First-principles data

monoclinic Cu3 Ga1 O6 Y2 in C2/m, #12 was studied in SCAN+rVV10 (remark: doubtful: the cell and its end members may not have kept one structure), where its ΔE_mix vs. R-3m YCuO2 and R-3m GaCuO2 equals 59.02 meV atom⁻¹.